Simulation summary

Calculations on CaCu2GaAl (space group I-4m2) with r²SCAN yield a computed energy band gap of 0.0 eV.
Calculations on La<sub>2</sub>LiO<sub>6</sub>Ru (space group C2/m) (ε<sub>biax</sub> = -2.4% in the (001) plane) with HLE16 yield a computed energy band gap of 1.0 eV.
With HSE, we obtain for Ca<sub>2</sub>O<sub>4</sub>Ti (space group Pbam) a computed energy band gap of 4.3 eV.
Calculations on MgPd4Pt4 (space group I4/mmm) (on the lattice of MgPd4Au4) with r²SCAN yield a computed energy band gap of 0.0 eV.
With HSE, we obtain for O<sub>3</sub>Pd<sub>2</sub>Rb (space group R-3m) a computed energy band gap of 1.9 eV.
With MGGAC, we obtain for the (110) surface of LaUAs2 (space group P4/mmm) (11.8 Å film) a computed energy band gap of 0.0 eV.
Calculations on Ag<sub>2</sub>AlSc<sub>3</sub> (space group P-3m1) with DFT-LDA yield a computed energy band gap of 0.0 eV.
Calculations on O<sub>4</sub>Rb<sub>3</sub>Rh<sub>2</sub> (space group Cmcm) with HSE yield a computed energy band gap of 1.6 eV.
With SCAN, we obtain for Bi<sub>3</sub>Br<sub>2</sub>IPb<sub>6</sub> (space group C2/m) a computed energy band gap of 0.0 eV.
With MS2, we obtain for AcAgOS (space group P4/nmm) (fixed AcAgOSe cell) a computed energy band gap of 1.3 eV.
Calculations on In<sub>2</sub>O<sub>6</sub>SnSr (space group R-3) with r²SCAN yield a computed energy band gap of 2.9 eV.
With r²SCAN, we obtain for ScW2Mo3 (space group P4/mmm) a computed energy band gap of 0.0 eV.